Computed values

BaAu4Cd2 (I4/mmm) | PBEsol, at 300 K with vibrations | V(300 K) from PBEsol including phonons: 21.59 Å³ per atom
Co<sub>2</sub>AsO<sub>6</sub> (Pnnm, #58) | r2SCAN+U | atomic volume: 9.2 Å³ per atom